DFT results

## Na2Li3InO4 (C2)
DFT-r2SCAN results
average nearest-neighbor distance around Li (CN = 4): 2.032 Å
average nearest-neighbor distance around Na (CN = 4): 2.230 Å